With r2SCAN meta-GGA, we obtain for MgHfZnGa (space group Pmmm) a reflectivity at 450 nm of 52 %, a reflectivity at 550 nm of 51 %, a reflectivity at 633 nm of 52 % and a reflectivity at 650 nm of 52 %.
Calculations on YScMg (space group I4mm) with r2SCAN meta-GGA yield a reflectivity at 450 nm of 57 %, a reflectivity at 550 nm of 61 %, a reflectivity at 633 nm of 56 % and a reflectivity at 650 nm of 55 %.